First-principles data

With DFT-HSE06, we obtain for post-perovskite CaIrO₃ a calculated least direct gap of 1.51 eV, a density of 8.27 g/cm³ and an energy above competing phases of -17 meV/atom. Calculations on Ti₂TaSb [P4/mmm, No. 123] with DFT-r2SCAN yield a volume of 18.0 Å³/atom.